{"formula": "Mg6ZnAlSbTe7", "sg": "Pm", "case": "carriers: holes", "xc": "hybrid DFT (HSE06)", "minimum effective mass of holes over all directions at the HSE06 level [m_e]": 0.23, "HSE06 hole effective mass along the heaviest direction [m_e]": 28.7, "assured hole DOS mass m_dh calculated with the HSE06 hybrid functional [m_e]": 0.83, "N_v*K* for holes (HSE06)": 2.0, "assured N_v*K* for holes (HSE06)": 2.0, "minimum vertical separation between the two highest valence bands near the VBM (HSE06) [eV]": 0.06}
{"formula": "calcite-type BO₃Sc", "case": "carriers: holes", "xc": "hybrid DFT (HSE06)", "minimum effective mass of holes over all directions at the HSE06 level [m_e]": 2.21, "HSE06 hole effective mass along the heaviest direction [m_e]": 5.08, "assured hole DOS mass m_dh calculated with the HSE06 hybrid functional [m_e]": 4.20, "N_v*K* for holes (HSE06)": 7.6, "assured N_v*K* for holes (HSE06)": 2.3, "minimum vertical separation between the two highest valence bands near the VBM (HSE06) [eV]": 0.01}